Simulation summary

intermetallic VMo₄Rh₅ (space group Pmmm) was studied in r2SCAN meta-GGA, where its bulk elastic modulus equals 282 GPa.
Within r2SCAN with HSE06 band edges, Ce incorporated on the Ge sublattice in zinc-blende GeSi (space group F-43m) (at the defect's most favorable μ limit) is found to have a formation energy ΔEf with the Fermi level at the center of the bandgap of 4.33 eV.
Within r2SCAN+rVV10, rubidium holmium scandium telluride (Rb₃HoSc₂Te₆) (space group C2/m) is found to have an energy separation between the two highest valence bands of 0.00 eV.
In₃Al₃PN₅ (space group P3m1) was studied in MACE-MPA-0 (machine-learned potential), where its bulk elastic modulus equals 128 GPa.
Sc₂Ge₂Se₅ (space group Cm) was studied in r2SCAN meta-GGA, where its lattice parameter a equals 12.44 Å, its unit-cell edge length b equals 5.519 Å and its unit cell dimension c equals 8.814 Å.
rubidium iron selenide (Rb₃Fe₂Se₄) (space group Pnma) was studied in r2SCAN meta-GGA, where its mean Fe spin magnetic moment including the spin polarization it induces equals 4.29 μB.
intermetallic ScHf₂Al₉ (space group P4/mmm) was studied in r2SCAN meta-GGA, where its Vzz at the Sc nucleus equals 0.78 ×10²¹ V/m², its Sc-site field-gradient asymmetry parameter equals 0.00, its magnitude of CQ(Sc) equals 4.16 MHz, its highest pure quadrupole resonance frequency of scandium equals 0.891 MHz, its Vzz at the Hf nucleus equals -1.91 ×10²¹ V/m² and its Hf-site field-gradient asymmetry parameter equals 0.00.
Ca₈La₈Mn₇Fe₈NbO₄₈ (space group P1) was studied in r2SCAN+U, where its cell volume per atom equals 11.5 Å3/atom.